Na₁₅Sn₄ [I4̄3d, #220] by r2SCAN -> tin 5s density of states at the Fermi energy per eV per tin atom 0.004, tin 5p density of states at the Fermi energy per eV per tin atom 2.47
Ti₅MnRh₄ [P4/mmm, #123] by PET-OMat-S (machine-learned potential) -> lowest ω_opt(Γ) (< 0 if imaginary) 45.19 cm⁻¹
SrMg₂Sb₂ [P3̄m1, #164], electrons in the conduction band by HSE06 with spin–orbit coupling -> (S²σ/τ)_max at room temperature 15 ×10¹⁰ W/(m K² s), (S²σ/τ)_max at T = 600 K 41 ×10¹⁰ W/(m K² s), (S²σ/τ)_max at T = 900 K 69 ×10¹⁰ W/(m K² s)
Ag₅AsSe₄ [P1, #1] by r2SCAN+rVV10 -> stiffness coefficient c11 46.9 GPa, stiffness coefficient c12 28.2 GPa, stiffness coefficient c13 28.9 GPa, stiffness coefficient c22 50.8 GPa, stiffness coefficient c23 30.4 GPa, stiffness coefficient c33 59.7 GPa
MgAl2Te4 [I-4] by derived from AMSET without the carriers' screening of phonons (r2SCAN's bands fitted to HSE06's, with spin-orbit coupling), and from the phonons' Boltzmann equation (r2SCAN+rVV10) -> peak n-type ZT at room temperature with the calculated lattice thermal conductivity 0.071
rhombohedral perovskite LaCuO₃, -0.5% biaxial strain parallel to (0001) by v2-sregTM -> density of states N(E) averaged over approximately EF ± 0.2 eV 0.257 states/eV per atom
cubic yttrium oxide [Ia3̄, #206], calcium replacing yttrium, site at 0 0 0, multiplicity 8, Wyckoff letter a by HSE06 (remark: further charges may be stable) -> E_ZPL (electron capture, initial charge 0) 5.03 eV, Franck-Condon shift dFC for capture of an electron by a center of charge 0 1.25 eV, mean phonon energy of the q → q − 1 electron-capture transition with q = 0 47 meV, lower bound on the Huang–Rhys factor S for electron capture in charge state 0 26.3, classical barrier for nonradiative electron capture in the 0 charge state 2.87 eV, peak photon energy emitted if electron capture by the 0 charge state is radiative 3.78 eV
chalcopyrite AgGaS2 [I-42d], -0.8% biaxial strain in the (110) plane by RS-DDH -> calculated min. direct gap 2.213 eV; vs experimental value: unstrained AgGaS2 (chalcopyrite, I-42d): band gap 2.68 eV